First-principles data

ScGaGe2 (No. 139)
functional: DFT (r2SCAN)
hyperbolic bandwidth: 0.00 eV
mean imaginary part of the interband dielectric function from 800 to 2500 nm: 54

Li2Hg(HF2)F4 (No. 12)
functional: DFT (r2SCAN)
nearest-neighbour bond length d(H–F): 1.13 Å
nearest-neighbour bond length d(Li–F): 1.99 Å
nearest-neighbour bond length d(Hg–F): 2.06 Å

TiVS4 (No. 10)
functional: PBEsol+DMFT
largest lasting magnetic moment of any d shell in the paramagnetic regime: 0.685 μ_B
largest instantaneous d-shell magnetic moment: 1.870 μ_B
quasiparticle mass enhancement: 1.503

NaLuSb2O6 (No. 146)
functional: DFT-PBEsol
remark: doubtful: two programs disagree under PBEsol
C33: 48.46 GPa
Poisson's ratio (Hill): 0.243
aggregate compressional wave velocity VP: 4.251 km s⁻¹

C14H9MnO7 (No. 2)
functional: r2SCAN+rVV10
hole effective mass mh* at 2° from [001]: 26 mₑ

Cu3POSe3 (No. 8)
functional: DFT (r2SCAN)
maximum Pockels coefficient r_max: 8.86 pm/V
max. electro-optic FOM (n³r): 219 pm/V
largest electro-optic n³r normalised to the permittivity along the field: 21.6 pm/V

monoclinic diarsenic triselenide, substitutional Cl on the Se site (site 1 of 3), on 1 of 24 sublattice sites
functional: optPBE-vdW
ΔE_sub: 0.05 eV

Cr2MnFeAl2 (No. 99)
functional: DFT (r2SCAN)
net magnetic moment μ: 0.00 μB/atom